When MnCr2HfS6 in R3 is calculated with r2SCAN, the principal EFG component Vzz at the Mn site is 0.62 ×10²¹ V/m², the EFG asymmetry (Mn) is 0.00, the unsigned quadrupole coupling constant (QCC) of Mn is 4.91 MHz, the highest Mn NQR frequency is 1.47 MHz, the principal EFG component Vzz at the Hf site is 1.63 ×10²¹ V/m² and the EFG asymmetry (Hf) is 0.00. When PuAlAcO6 in P312, #149 is calculated with r²SCAN+U, the principal EFG component Vzz at the O site is 3.10 ×10²¹ V/m², the EFG asymmetry (O) is 0.99, the unsigned quadrupole coupling constant (QCC) of O is 1.92 MHz and the highest O NQR frequency is 0.508 MHz. When Al3MnLa2 in R-3m, #166 is calculated with r2SCAN, the principal EFG component Vzz at the La site is 10.8 ×10²¹ V/m², the EFG asymmetry (La) is 0.00, the unsigned quadrupole coupling constant (QCC) of La is 53.9 MHz, the highest La NQR frequency is 11.5 MHz, the principal EFG component Vzz at the Mn site is -0.41 ×10²¹ V/m² and the EFG asymmetry (Mn) is 0.00. When PdLi2Br5 in Cmcm, #63 is calculated with r²SCAN+rVV10, the principal EFG component Vzz at the Li site is -0.08 ×10²¹ V/m², the EFG asymmetry (Li) is 0.91, the unsigned quadrupole coupling constant (QCC) of Li is 0.077 MHz and the highest Li NQR frequency is 0.044 MHz. When Cu4La2Ge3Si in P-4m2, #115 is calculated with r2SCAN, the principal EFG component Vzz at the La site is 4.06 ×10²¹ V/m², the EFG asymmetry (La) is 0.16, the unsigned quadrupole coupling constant (QCC) of La is 20.2 MHz, the highest La NQR frequency is 4.33 MHz, the principal EFG component Vzz at the Si site is -4.85 ×10²¹ V/m² and the EFG asymmetry (Si) is 0.00. We ran r²SCAN+rVV10 on BiRuY3 in P2_1/m, #11 and found that its principal EFG component Vzz at the Ru site is -6.23 ×10²¹ V/m², its EFG asymmetry (Ru) is 0.43, its unsigned quadrupole coupling constant (QCC) of Ru is 69.3 MHz, its highest Ru NQR frequency is 20.1 MHz, its principal EFG component Vzz at the Bi site is 21.1 ×10²¹ V/m² and its EFG asymmetry (Bi) is 0.76. When PuHgH2Cl8 in P-1, #2 is calculated with r²SCAN+rVV10, the principal EFG component Vzz at the H site is 1.86 ×10²¹ V/m², the EFG asymmetry (H) is 0.05, the unsigned quadrupole coupling constant (QCC) of H is 0.129 MHz and the highest H NQR frequency is 0.098 MHz. When chalcopyrite SnMgAs2 is calculated with r²SCAN+rVV10, the principal EFG component Vzz at the Mg site is 0.31 ×10²¹ V/m², the EFG asymmetry (Mg) is 0.00, the unsigned quadrupole coupling constant (QCC) of Mg is 1.50 MHz, the highest Mg NQR frequency is 0.450 MHz, the principal EFG component Vzz at the Sn site is 0.38 ×10²¹ V/m² and the EFG asymmetry (Sn) is 0.00.